Calculated properties

DFT (r2SCAN) run on Co3Ni (Pm-3m, #221) finished: total spin moment per formula unit = 6.29 μB